{"compound": "WMo3", "space_group": "Cmcm, no. 63", "method": "DFT-r2SCAN", "interband ε2 (0.5 eV)": 35, "interband ε2 (0.75 eV)": 26, "interband ε2 (1 eV)": 23, "interband ε2 (1.25 eV)": 20, "interband ε2 (1.5 eV)": 22, "interband ε2 (2 eV)": 28}
{"compound": "Ca3SbBO3", "space_group": "P63/mmc", "system": "Li on Ca's site, site 4f at 1/3 2/3 0.61", "method": "r2SCAN with HSE06 band edges", "remark": "further charges may be stable", "zero phonon line (electron capture at charge 0) [eV]": 2.03, "relaxation energy (electron capture at charge 0) [eV]": 0.49, "mean phonon energy (electron capture at charge 0) [meV]": 46, "lower bound on the Huang Rhys factor (electron capture at charge 0)": 10.6, "classical barrier to nonradiative capture (electron capture at charge 0) [eV]": 1.23, "emission peak if radiative (electron capture at charge 0) [eV]": 1.55}
{"compound": "(0001) Hf2Ti3Sn4N3 surface", "space_group": "R3m, no. 160", "method": "DFT-r2SCAN", "remark": "on the second side of (0001), next to Sn", "barrier to splitting gaseous H2O in r2SCAN [eV]": 1.00, "barrier to splitting adsorbed H2O in r2SCAN [eV]": 1.10, "transition-state energy for splitting H2O in r2SCAN [eV]": 1.00, "energy of H2O's fragments side by side in r2SCAN [eV]": 0.37}
{"compound": "Y9C4OI8", "space_group": "Pmmn, no. 59", "method": "r2SCAN+rVV10", "interband ε2 (3 eV)": 3.6, "interband ε2 (5 eV)": 4.8}
{"compound": "ScIn3AlN5", "space_group": "R3m, no. 160", "system": "[1-100] axis strained by +3%, remaining dimensions unchanged", "method": "SevenNet-l3i5 (machine-learned potential)", "lowest optical phonon at the zone centre (negative if imaginary) [cm⁻¹]": 55.19}
{"compound": "AlGeTe3", "space_group": "P-31m, no. 162", "system": "in the AlSiTe3 lattice", "method": "DFT (LDA)", "lowest optical phonon at the zone centre (negative if imaginary) [cm⁻¹]": 56.80}
{"compound": "Sr3Lu4O9", "space_group": "R32", "method": "DFT-r2SCAN", "volume [Å³/atom]": 15.3}
{"compound": "CuSnP2", "space_group": "I-42d, no. 122", "method": "DFT-r2SCAN", "field gradient Vzz (Cu) [×10²¹ V/m²]": -0.01, "field gradient Vzz (Sn) [×10²¹ V/m²]": 0.26, "field gradient's asymmetry (Sn)": 0.00, "field gradient Vzz (P) [×10²¹ V/m²]": -5.50, "field gradient's asymmetry (P)": 0.59}
{"compound": "Ho2Ni5B4", "space_group": "C2/m, no. 12", "method": "DFT-r2SCAN", "formation energy [eV/atom]": -0.55}
{"compound": "Ba2MnAs2", "space_group": "Ibam", "method": "r2SCAN+rVV10", "elastic constant (C44) [GPa]": 14.7, "elastic constant (C55) [GPa]": 22.5, "elastic constant (C66) [GPa]": 16.7}
{"compound": "Pr3Au3Sb4", "space_group": "I-43d, no. 220", "method": "r2SCAN+rVV10", "formation energy [eV/atom]": -1.01}
{"compound": "K2Ge2O3", "space_group": "R-3m, no. 166", "system": "carriers: both", "method": "a model fitted to full electron-phonon transport (PBEsol, on bands fitted to HSE06's)", "best power factor with holes, as a mean over directions, by a model fitted to full matrix elements [μW/(cm K²)]": 2.8}